C6H8Cl2N4S2 in No. 14 | r2SCAN+rVV10 | mean Bader charge (C) 0.45 e | mean Bader charge (H) 0.41 e | mean Bader charge (N) -1.33 e | mean Bader charge (S) 0.42 e | mean Bader charge (Cl) -0.76 e
C7H13NO2S2 in No. 4 | r2SCAN+rVV10 | hole mass (along a) 2.7 m_e | hole mass (along b) 3.0 m_e
Nb2Pd in No. 69 | r2SCAN | plasma frequency 5.95 eV | rms Fermi velocity 5.83 ×10⁵ m/s | resistivity times mean free path 8.53 ×10⁻¹⁶ Ω m² | lowest plasma frequency 5.06 eV | highest plasma frequency 7.31 eV | resistivity times mean free path along best axis 5.50 ×10⁻¹⁶ Ω m²
chalcopyrite silver aluminum ditelluride | r2SCAN | band gap's slope at 300 K (by vibrations at a fixed lattice) -0.23 meV/K | band gap's zero point shift (by vibrations at a fixed lattice) -41 meV | band gap's shift at 300 K (by vibrations at a fixed lattice) -90 meV
Li2YBiS4 in P2/m | r2SCAN | volume 21.0 Å³/atom
Mg2Hg5Se2Te5 in R3m | SevenNet-0 (machine-learned potential) (remark: without LO-TO splitting) | highest zone-center phonon frequency 270 cm-1
RhAg8 in No. 139 | SG4 | density of states within about 0.4 eV of the Fermi level 0.496 states/eV per atom
alpha-Zn3(PO4)2 in C2/c, at 600 K | r2SCAN | frequency below which heat is carried (50%) 48 cm-1 | frequency below which heat is carried (90%) 175 cm-1